Calculated properties

Hg2BeTe3 (space group Cmc21) / r2SCAN + spin-orbit coupling (remark: The undoped crystal's own electrons and holes change the coefficient by 10 μV/K or more up to 10¹⁸ per cm³ at 900 K, and the second set's often at heavier doping and lower temperature too. Those values hang on the gap, and on giving electrons and holes the same relaxation time. r2SCAN usually makes a gap too narrow. HSE06 gives these bands a gap of 0.93 eV) / intrinsic Seebeck coefficient at 300 K -635 μV K⁻¹ / intrinsic Seebeck coefficient at 600 K -354 μV K⁻¹ / intrinsic Seebeck coefficient at 900 K -249 μV K⁻¹
MgOs3B4 (space group Cmcm) / r2SCAN + spin-orbit coupling (remark: The undoped crystal's own electrons and holes change the coefficient by 10 μV/K or more up to 10²¹ per cm³ at 300 K, up to 10²¹ at 600 K and up to 10²¹ at 900 K, and the second set's often at heavier doping and lower temperature too. Those values, of which some even have their sign reversed, hang on the overlap, and on giving electrons and holes the same relaxation time. r2SCAN can close a real gap. HSE06 gives these bands no gap) / intrinsic Seebeck coefficient at 300 K 1 μV K⁻¹ / intrinsic Seebeck coefficient at 600 K 0 μV K⁻¹
In₄GeS₃ (space group I4/mmm, No. 139) / HSE06 + spin-orbit coupling / intrinsic Seebeck coefficient at 300 K -2 μV K⁻¹ / intrinsic Seebeck coefficient at 600 K -5 μV K⁻¹ / intrinsic Seebeck coefficient at 900 K -8 μV K⁻¹
Ga₂HgSe₂ (space group R3̄m, No. 166) / HSE06 + spin-orbit coupling / Seebeck tensor component Saa at 900 K without doping -815 μV K⁻¹ / thermopower S (undoped, c direction, 900 K) 338 μV K⁻¹